Calculated properties

CuCl2·2H2O (Pmna, orthorhombic); r2SCAN+U+rVV10; max. atomic-sphere spin moment ms 0.71 μ_B; stabilization energy of the best altermagnetic state over the best competing magnetic state -2.0 meV per magnetic atom
amorphous InGaZnO4, Sn on In's site, mean over sites; HSE06 (remark: this method failed its lab check; a learned potential made the glass; often metastable); ε(+/−) − Ev 3.14 eV; Ec − ε(+/−) -0.45 eV
AlAs0.125Sb0.875/AlP0.0625Sb0.9375 on InAs(110); HSE06 + spin-orbit coupling; conduction band discontinuity ΔEc (positive if higher in AlP0.0625Sb0.9375) -0.027 eV; valence band discontinuity ΔEv (positive if higher in AlAs0.125Sb0.875) -0.037 eV; calculated band gap Eg of AlAs0.125Sb0.875 1.487 eV; calculated band gap Eg of AlP0.0625Sb0.9375 1.424 eV
AgRb2PSe4 (P-1, triclinic); r2SCAN+rVV10 shifted to the HSE06 gap; static index of refraction (electronic only) 2.23; ε_inf 4.98; refractive index at a wavelength of 589 nm 2.40; optical birefringence (λ → ∞) 0.076; optical anisotropy Δn (589 nm) 0.116; threshold energy for direct absorption of 1 per micrometer 2.57 eV